{"formula": "F as an interstitial at the interface of AlN on GaN(0001)", "case": "2.85×10¹⁴ per cm²", "xc": "DFT (r2SCAN)", "energy to transfer the dopant from the GaN interior to the interface [eV]": -0.46, "energy to transfer the dopant from the AlN interior to the interface [eV]": -0.18, "impurity energy difference (AlN bulk minus GaN bulk) [eV]": -0.28}
{"formula": "hydrogen interstitial defect at the interface of SiO2 with silicon (110), graded model", "case": "2D concentration of 1.59×10¹⁴ atoms per cm²", "xc": "DFT (r2SCAN)", "remark": "another sort of site lies lower; an idealized interface; this method failed its lab check", "segregation energy from bulk Si [eV]": -0.70, "ΔV_dopant (electron energy, SiO2 − Si) [eV]": -0.13}
{"formula": "Se in place of Si at the interface of C49-TiSi2(021) on Si(110)", "case": "0.6×10¹⁴ per cm²", "xc": "DFT (r2SCAN)", "remark": "another sort of site lies lower; the contact is strongly strained; an idealized interface; this method failed its lab check", "segregation energy from bulk Si [eV]": -2.19, "E_seg (bulk C49-TiSi2 → interface) [eV]": -1.51}
{"formula": "Mo in place of Co at the interface of CoSi2(001) on Si(001), sevenfold", "case": "1.69×10¹⁴ per cm²", "xc": "hybrid DFT (HSE06)", "remark": "another sort of site lies lower; the contact is strongly strained; a lone dopant may differ; an idealized interface; the same calculation in r2SCAN failed its lab check", "energy to transfer the dopant from the CoSi2 interior to the interface [eV]": -0.68}
{"formula": "P in place of Si at the interface of TaSi2(10-10) on Si(001)", "case": "1.12×10¹⁴ per cm²", "xc": "DFT (r2SCAN)", "remark": "the contact is strongly strained; the reference site may not be converged; an idealized interface; this method failed its lab check", "segregation energy from bulk Si [eV]": -0.95, "energy to transfer the dopant from the TaSi2 interior to the interface [eV]": -0.54, "site energy inside TaSi2 with respect to that inside Si [eV]": -0.41}
{"formula": "Na_i at the Ge/Si0.25Ge0.75(001) heterointerface", "case": "2D concentration of 1.59×10¹⁴ atoms per cm²", "xc": "hybrid DFT (HSE06)", "remark": "the alloy is an ordered stand-in", "energy to transfer the dopant from the Si0.25Ge0.75 interior to the interface [eV]": 0.02, "segregation energy from bulk Ge [eV]": -0.03, "dopant energy in bulk Ge relative to bulk Si0.25Ge0.75 [eV]": 0.05}
{"formula": "SiO2/Si(110) graded interface with Ga substituted for Si", "case": "2D concentration of 1.59×10¹⁴ atoms per cm²", "xc": "DFT (r2SCAN)", "remark": "an idealized interface; this method failed its lab check", "segregation energy from bulk Si [eV]": -0.12}
{"formula": "SiO2/Si(110) graded interface with C substituted for Si", "case": "2D concentration of 1.59×10¹⁴ atoms per cm²", "xc": "hybrid DFT (HSE06)", "remark": "an idealized interface; this method failed its lab check", "segregation energy from bulk Si [eV]": -0.45, "ΔV_dopant (electron energy, SiO2 − Si) [eV]": 0.00}
{"formula": "interstitial bromine at the interface of germanium grown on (110)-oriented silicon", "case": "2D concentration of 1.59×10¹⁴ atoms per cm²", "xc": "hybrid DFT (HSE06)", "remark": "another sort of site lies lower", "segregation energy from bulk Si [eV]": -0.24, "segregation energy from bulk Ge [eV]": -0.04, "transfer energy from bulk Si to bulk Ge [eV]": -0.19}
{"formula": "Cl as an interstitial at the interface of CoSi2(001) on Si0.5Ge0.5(001)", "case": "1.62×10¹⁴ per cm²", "xc": "DFT (r2SCAN)", "remark": "the contact is strongly strained; a lone dopant may differ; an idealized interface; this method failed its lab check", "energy to transfer the dopant from the Si0.5Ge0.5 interior to the interface [eV]": -1.33, "energy to transfer the dopant from the CoSi2 interior to the interface [eV]": -2.50, "impurity energy difference (CoSi2 bulk minus Si0.5Ge0.5 bulk) [eV]": 1.17}
{"formula": "Y in place of Ti at the interface of C49-TiSi2(010) on Si(001)", "case": "1.69×10¹⁴ per cm²", "xc": "hybrid DFT (HSE06)", "remark": "the contact is strongly strained; a lone dopant may differ; an idealized interface; the same calculation in r2SCAN failed its lab check", "E_seg (bulk C49-TiSi2 → interface) [eV]": -1.60}
{"formula": "Sb in place of Si at the interface of NiSi(001) on Si(001)", "case": "0.56×10¹⁴ per cm²", "xc": "DFT (r2SCAN)", "remark": "the contact is strongly strained; the reference site may not be converged; an idealized interface; this method failed its lab check", "segregation energy from bulk Si [eV]": -1.06, "energy to transfer the dopant from the NiSi interior to the interface [eV]": -1.67}